{"formula": "orthorhombic Sn7C3", "sg": "Imm2, no. 44", "xc": "SG4", "conventional cell volume (20 atoms) [Å³]": 437.8}
{"formula": "trigonal HgGeNAs", "sg": "P3m1, no. 156", "xc": "DFT (PBE)", "conventional cell volume (Z = 1) [Å³]": 82.77}
{"formula": "TbMn4Al8", "sg": "I4/mmm", "xc": "r2SCAN meta-GGA", "conventional cell volume (Z = 2) [Å³]": 402.7}
{"formula": "KCrVO4", "sg": "Pmmn", "xc": "PBE+U", "conventional cell volume (28 atoms) [Å³]": 397.6}
{"formula": "orthorhombic Ir2In3", "sg": "Immm, no. 71", "xc": "r2SCAN meta-GGA", "conventional cell volume [Å³]": 190.8, "number of atoms in the cell": 10}
{"formula": "hexagonal LaRu3GeSi", "sg": "P63/mmc, no. 194", "xc": "DFT (PBEsol)", "conventional cell volume [Å³]": 200.8, "number of atoms in the cell": 12}
{"formula": "AuInSe2", "sg": "Ibam", "xc": "r2SCAN+rVV10", "conventional cell volume [Å³]": 422.7, "number of atoms in the cell": 16, "volume per atom [Å³]": 26.42}
{"formula": "orthorhombic CsSmCdSe3", "sg": "Cmcm, no. 63", "xc": "r2SCAN meta-GGA", "conventional cell volume (24 atoms) [Å³]": 790.6}
{"formula": "beta-Sn", "xc": "CHGNet 0.3.0 (machine-learned potential)", "conventional cell volume [Å³]": 120.5, "number of atoms in the cell": 4, "volume per atom [Å³]": 30.13}
{"formula": "orthorhombic CaNi2(VO)2(PO4)4", "sg": "Pmc21, no. 26", "xc": "r2SCAN+U", "conventional cell volume [Å³]": 671.8, "number of atoms in the cell": 54}
{"formula": "monoclinic CsInTe2", "sg": "C2/c, no. 15", "xc": "revTPSS", "conventional cell volume [Å³]": 2833, "number of atoms in the cell": 64, "volume per atom [Å³]": 44.27}
{"formula": "tetragonal NbNi6Ga", "sg": "P4/mmm, no. 123", "xc": "r2SCAN meta-GGA", "conventional cell volume (Z = 1) [Å³]": 92.24}
{"formula": "rhombohedral LiNi3Fe3O8", "sg": "R-3m, no. 166", "xc": "r2SCAN meta-GGA", "conventional cell volume (hexagonal axes, Z = 3) [Å³]": 415.4, "volume per atom [Å³]": 9.230}
{"formula": "rhombohedral CsN3", "sg": "R-3m, no. 166", "xc": "DFT (PBEsol)", "conventional cell volume (hexagonal axes) [Å³]": 322.3, "number of formula units Z": 3, "volume per atom [Å³]": 26.86}
{"formula": "orthorhombic Pt2NiAg2Cu7", "sg": "Pmm2, no. 25", "xc": "MACE-MPA-0 (machine-learned potential)", "conventional cell volume (Z = 1) [Å³]": 162.8}
{"formula": "tetragonal AlTlSb2", "sg": "I-42d, no. 122", "xc": "PET-MAD-S 1.6 (machine-learned potential)", "conventional cell volume [Å³]": 530.9, "number of atoms in the cell": 16}
{"formula": "cubic NdTe", "sg": "Fm-3m, no. 225", "xc": "MACE-MPA-0 (machine-learned potential)", "conventional cell volume [Å³]": 257.0, "number of atoms in the cell": 8}
{"formula": "theta-CuAl2", "xc": "r2SCAN meta-GGA", "conventional cell volume [Å³]": 172.8, "number of atoms in the cell": 12}
{"formula": "CoS2", "sg": "Pa-3", "xc": "MACE-MPA-0 (machine-learned potential)", "conventional cell volume [Å³]": 162.6, "number of formula units Z": 4}
{"formula": "D023 HfAl3", "sg": "I4/mmm", "xc": "optB88-vdW", "conventional cell volume [Å³]": 274.7, "number of atoms in the cell": 16}
{"formula": "Ga6SbAs5", "sg": "Cm", "xc": "DFT (PBEsol)", "conventional cell volume (Z = 2) [Å³]": 572.8}